DFT results

Formula, Symmetry, Method, Result
FeMn2O9Sr2Y, "P-3c1, no. 165", r2SCAN+U, volume of the conventional unit cell (Z = 2) 334.5 Å³
NaO6RuSr3, "R-3c, no. 167", r2SCAN, volume of the conventional unit cell (hexagonal axes) 924.0 Å³; number of atoms in the cell 66
C5H8BrIN2OTe, "P-1, no. 2", r2SCAN+D3(BJ), volume of the conventional unit cell 525.2 Å³; number of formula units Z 2; volume per atom 13.82 Å³
AlAs5In4, "R3m, no. 160", PET-MAD-S 1.6 (machine-learned potential), volume of the conventional unit cell (hexagonal axes) 817.7 Å³; number of formula units Z 3
Ba2Na2OPo2, "I4/mmm, no. 139", r2SCAN, volume of the conventional unit cell 444.5 Å³; number of formula units Z 2
GeGaSbS4, I-4m2, SevenNet-l3i5 (machine-learned potential), volume of the conventional unit cell 307.7 Å³; number of atoms in the cell 14
ZrSnSe4, P-3m1, LDA, volume of the conventional unit cell 145.6 Å³; number of formula units Z 1
Rh3Ru4, "P6_3/m, no. 176", r2SCAN, volume of the conventional unit cell (Z = 2) 190.1 Å³